DFT results

Q: What does mBEEF give for Cu1 Ni1 Zr4 (I422)?
A: The cell volume V is 219.9 Å³ and the number of atoms in the cell is 12.

Q: What does r²SCAN give for Be4 P4 Rb1 U1 (P4/mmm)?
A: The conventional cell volume is 170.3 Å³ and the number of atoms in the cell is 10.